Calculated properties

Formula	Space group	experimental value	Functional	Remark	Result
Cs2HgTe2	#139	-	r2SCAN+rVV10	-	energy above the convex hull 80 meV/atom; cohesive energy per atom 2.34 eV atom⁻¹; density 4.38 g cm⁻³; formation enthalpy with spin-orbit coupling -0.882 eV atom⁻¹
C18H22CuN4O6	#2	-	r2SCAN+rVV10	-	energy above the convex hull 163 meV/atom; cohesive energy per atom 4.84 eV atom⁻¹; density 1.62 g cm⁻³
Zr2Ni2InSb	#6	-	r2SCAN meta-GGA	-	energy above the convex hull 18 meV/atom; cohesive energy per atom 4.97 eV atom⁻¹; density 7.80 g cm⁻³; formation enthalpy with spin-orbit coupling -0.703 eV atom⁻¹
C26H40O2	#2	-	r2SCAN+rVV10	-	energy above the convex hull 90 meV/atom; cohesive energy per atom 4.58 eV atom⁻¹; density 1.21 g cm⁻³
NiCoFeF6	P42nm	-	r2SCAN+U	-	energy above the convex hull 3 meV/atom; density 4.54 g cm⁻³
clinoatacamite (tribasic copper chloride)	-	Cu2(OH)3Cl (atacamite, Pnma): density 3.75 g/cm³	r2SCAN meta-GGA	-	energy above the convex hull 0.0 meV/atom; cohesive energy per atom 3.65 eV atom⁻¹; density 3.76 g cm⁻³
CsAs3O8	#15	-	r2SCAN meta-GGA	-	energy above the convex hull 0.0 meV/atom; cohesive energy per atom 4.12 eV atom⁻¹; density 4.56 g cm⁻³
Eu2Ta2O7Cl2	C2/m	-	r2SCAN meta-GGA	-	energy above the convex hull 5 meV/atom; cohesive energy per atom 6.32 eV atom⁻¹; density 7.49 g cm⁻³; formation enthalpy with spin-orbit coupling -3.041 eV atom⁻¹
NaNbOBr4	C2	-	r2SCAN+rVV10	-	energy above the convex hull 23 meV/atom; cohesive energy per atom 3.99 eV atom⁻¹; density 4.16 g cm⁻³
BrF4·2HF	#7	-	r2SCAN+rVV10	-	energy above the convex hull 69 meV/atom; cohesive energy per atom 2.51 eV atom⁻¹; density 2.90 g cm⁻³
SmBrClF	#160	-	r2SCAN+rVV10	4f levels left out	energy above the convex hull 11 meV/atom; density 5.04 g cm⁻³
Sr3La2UAs6	#12	-	r2SCAN+rVV10	-	energy above the convex hull 40 meV/atom; cohesive energy per atom 4.66 eV atom⁻¹; density 5.86 g cm⁻³; formation enthalpy with spin-orbit coupling -1.462 eV atom⁻¹